| compound | symmetry | system | functional | result |
|---|---|---|---|---|
| BaLaNiO₄ | Cmcm, #63 | - | PBEsol+DMFT | electronic heat capacity coefficient γ 7.567 mJ/(mol K²) |
| ZrTi2VN4 | R-3m | (11-20) surface, 4.5 Å film | PBEsol+DMFT | electronic heat capacity coefficient γ 12.240 mJ/(mol K²) |
| TaB₃ | C2/m, #12 | - | r²SCAN | energy above hull 130 meV/atom; cohesive energy 7.11 eV/atom; states at Fermi level 0.19 per eV per atom; unenhanced Sommerfeld coefficient 1.84 mJ/(mol K²); density 10.35 g/cm³; formation energy with spin-orbit coupling -0.470 eV/atom |
| calcite-type ScBO3 | R-3c | - | r²SCAN | isochoric heat capacity (50 K) 5.5 J/(mol K); isochoric heat capacity (100 K) 25.5 J/(mol K); isochoric heat capacity (200 K) 58.5 J/(mol K); isochoric heat capacity (298 K) 78.0 J/(mol K); isochoric heat capacity (600 K) 105.5 J/(mol K); isochoric heat capacity (1000 K) 116.5 J/(mol K) |
| Sc6PdCu2 | Immm | - | r²SCAN | energy above hull 49 meV/atom; cohesive energy 4.31 eV/atom; states at Fermi level 0.86 per eV per atom; unenhanced Sommerfeld coefficient 18.18 mJ/(mol K²); density 4.68 g/cm³ |
| HfTi₂InC | P4/mmm, #123 | - | PBEsol+DMFT | electronic heat capacity coefficient γ 11.275 mJ/(mol K²) |
| Zr₃NiGe₂ | Pnma, #62 | - | r²SCAN | energy above hull 31 meV/atom; cohesive energy 5.72 eV/atom; states at Fermi level 0.56 per eV per atom; unenhanced Sommerfeld coefficient 7.92 mJ/(mol K²); density 7.22 g/cm³ |
| ZrNiAs₂ | P4/nmm, #129 | - | r²SCAN | energy above hull 27 meV/atom; cohesive energy 4.82 eV/atom; states at Fermi level 0.32 per eV per atom; unenhanced Sommerfeld coefficient 3.00 mJ/(mol K²); density 7.65 g/cm³ |